{"formula": "Ag2CaF8Hf", "sg": "Pmmm, #47", "xc": "r²SCAN", "bulk modulus [GPa]": 79}
{"formula": "Gd5Pb3", "sg": "P63/mcm", "xc": "r²SCAN", "remark": "another defect is cheaper", "energy of the cheapest swap of two unlike atoms [eV]": 3.02}
{"formula": "GeNiO4(100) slab", "sg": "Pnma, #62", "xc": "HSE06, as a correction to r2SCAN+rVV10", "surface ionisation energy by HSE06 [eV]": 9.35, "surface electron affinity by HSE06 at the most stable face [eV]": 7.05}
{"formula": "CaNiY2", "sg": "P4/mmm, #123", "xc": "r²SCAN", "formation energy [eV per atom]": -0.11}
{"formula": "RuSiV2", "sg": "Ama2, #40", "xc": "r²SCAN", "mean Bader basin volume (V) [Å³]": 9.9, "mean Bader basin volume (Ru) [Å³]": 16.6, "mean Bader basin volume (Si) [Å³]": 14.4}
{"formula": "L12 AgPt3", "sg": "Pm-3m, #221", "case": "iron dopant on a silver site (Fe(Ag)), 1 in 8", "xc": "PBEsol+DMFT", "largest lasting moment of a d shell in the paramagnet [μB]": 2.918, "largest instantaneous moment of a d shell [μB]": 3.056}
{"formula": "Pnma GeS(100) on P63mc BeO(10-10)", "xc": "r2SCAN+rVV10 with HSE06 band edges", "valence offset (film less substrate) [eV]": 3.87, "conduction offset (film less substrate) [eV]": -4.03}
{"formula": "CrBr2", "sg": "C2/m", "xc": "r2SCAN+U+rVV10", "formation energy [eV per atom]": -0.96, "experiment": "formation enthalpy = -302.1 kJ/mol, or -1.044 eV/atom (monoclinic, 298 K)"}
{"formula": "O-terminated diamond(111)–Ni2In interface", "xc": "r2SCAN with HSE06 band edges", "remark": "this method failed its lab check", "electron barrier [eV]": 4.03, "hole barrier [eV]": 1.27}
{"formula": "AuHfIn", "sg": "F-43m, #216", "xc": "r²SCAN", "electron Frohlich coupling": 0.126, "electron polaron binding [meV]": 2.5, "electron polaron mass [m_e]": 0.38, "hole Frohlich coupling": 0.226, "hole polaron binding [meV]": 4.5, "mean longitudinal polar phonon [meV]": 20}
{"formula": "CaGeO5Zr", "sg": "C2/c, #15", "xc": "r²SCAN", "volume [Å³ per atom]": 13.4}
{"formula": "monoclinic Ir4Si5(100)/tetragonal Sr3SiO5(101) interface", "xc": "r2SCAN+rVV10", "shortest distance across [Å]": 1.66, "interface dipole [eV]": 2.41}